Computed values

At the r2SCAN+rVV10 level, SiTeS [No. 14] shows a magnetic moment per formula unit of 0.00 μB.
At the DFT-r2SCAN level, Cu4Rh [No. 166] (remark: the magnetic order is undecided) shows a net magnetic moment of 0.27 μB/formula unit.
At the DFT-r2SCAN level, Zr2HfSc6 [No. 12] shows a total spin moment of 2.99 μB per formula unit.
At the DFT-PBEsol level, VCsBr3 [No. 194] (remark: not the ground state) shows a magnetic moment of 3.0 μB per formula unit.
At the DFT-r2SCAN level, InNi6Mn [No. 123] shows a net moment of 6.49 μB/formula unit.
At the DFT-r2SCAN level, Al8Cr [No. 139] shows a net moment m per formula unit of 3.10 μB.
At the DFT-r2SCAN level, Mn3Co2Pt3Ni4 [P2/m] (remark: another spin order may be lower) shows a net moment of 18.73 μB/formula unit.
At the DFT-PBEsol level, Ni3Pt [No. 12] shows a magnetic moment per formula unit of 2.36 μB.